Computed values

When copper(I) gallium oxide (CuGaO₂) (R3m) is calculated with PBEsol, the conventional cell volume (hexagonal axes) is 142.2 Å³, the number of formula units Z is 3 and the volume per atom is 11.85 Å³. We ran HSEsol on Cd3 K1 Li1 S4 (P3m1) and found that its conventional cell volume (Z = 1) is 211.3 Å³ and its volume per atom is 23.48 Å³. We ran r²SCAN on Ga2 Sc1 Si1 (P4/mmm) and found that its cell volume V (Z = 1) is 66.40 Å³. When Cu1 Na1 Se1 (P4/nmm) is calculated with PBEsol, the cell volume V (Z = 2) is 110.5 Å³. We ran r²SCAN+D3(BJ) on Nb1 Se4 W1 (Pm) and found that its cell volume is 126.6 Å³ and its number of atoms in the cell is 6. We ran r²SCAN+rVV10 on Se6 Te1 Ti3 (P3̄m1) and found that its cell volume (10 atoms) is 235.9 Å³. We ran PET-MAD-S 1.6 (machine-learned potential) on C3 Hf2 Zr1 (P3̄m1) and found that its cell volume V (6 atoms) is 76.32 Å³ and its volume per atom is 12.72 Å³. When Nb2 Si6 Ta1 (C222) is calculated with PBEsol, the unit cell volume (18 atoms) is 258.9 Å³.